According to DFT-PBEsol, tetragonal Co3CdO4 (space group P-4m2) (remark: not the ground state) has a min. optical phonon freq. at Γ (imag. as negative) of 46.53 cm⁻¹.

At the DFT-HSE06 level, rhombohedral AlPd2Fe2 (space group R-3m) shows a min. optical phonon freq. at Γ (imag. as negative) of 87.84 cm⁻¹.

At the DFT-PBEsol level, hexagonal Pd5Mn (space group P-62m) (+6.75% shear strain between [1-100] and [11-20]) (remark: not the ground state) shows a min. optical phonon freq. at Γ (imag. as negative) of 93.76 cm⁻¹.

According to DFT-PBEsol, monoclinic LiTa2 (space group P2_1/m) (at 5 GPa) has a min. optical phonon freq. at Γ (imag. as negative) of 56.04 cm⁻¹.

According to DFT-PBEsol, MoRuNiAl (space group F-43m) (on the lattice of TiRuNiAl) has a min. optical phonon freq. at Γ (imag. as negative) of 128.8 cm⁻¹.

According to DFT-PBEsol, orthorhombic Co2WTa3 (space group Fmm2) (-1.5% biaxial strain in the (001) plane) has a min. optical phonon freq. at Γ (imag. as negative) of 95.20 cm⁻¹.

According to DFT-r2SCAN, tetragonal InCuGeS4 (space group I-4) (+1% biaxial strain in the (100) plane) has a min. optical phonon freq. at Γ (imag. as negative) of 82.57 cm⁻¹, an average ε_∞ of 6.678 and an orientationally averaged refractive index in the long-wavelength limit of 2.584.

According to SevenNet-l3i5 (machine-learned potential), cubic GaIrGe (space group F-43m) (on the lattice of CoGaGe) has a min. optical phonon freq. at Γ (imag. as negative) of 207.6 cm⁻¹.

At the DFT-PBEsol level, tetragonal MgPt5 (space group P4/mmm) (on the lattice of Pt5Ag) shows a min. optical phonon freq. at Γ (imag. as negative) of 46.29 cm⁻¹.

According to rVV10, HfV4Se10 (space group P-3m1) has a min. optical phonon freq. at Γ (imag. as negative) of 15.99 cm⁻¹.

At the DFT-PBEsol level, orthorhombic MoZr3 (space group Immm) shows a min. optical phonon freq. at Γ (imag. as negative) of -51.75 cm⁻¹.

According to PET-OMat-S (machine-learned potential), tetragonal CuSr2Ba2 (space group P4/mmm) has a min. optical phonon freq. at Γ (imag. as negative) of 33.70 cm⁻¹.

At the PET-OMAD-S (machine-learned potential) level, monoclinic In2O3 (space group C2/m) (-3% uniaxial strain along [100]) shows a min. optical phonon freq. at Γ (imag. as negative) of 58.70 cm⁻¹.

According to DFT-HSE06, tetragonal NaBVO4 (space group I-4) has a min. optical phonon freq. at Γ (imag. as negative) of 131.3 cm⁻¹.

At the PET-OMat-S (machine-learned potential) level, CoPtSi2 (space group Pmc21) shows a min. optical phonon freq. at Γ (imag. as negative) of 81.43 cm⁻¹.

At the MEAM (force field) level, tetragonal Ni4Pt (space group I4/m) (-4.5% uniaxial strain along [110], other dimensions held) shows a min. optical phonon freq. at Γ (imag. as negative) of 175.8 cm⁻¹.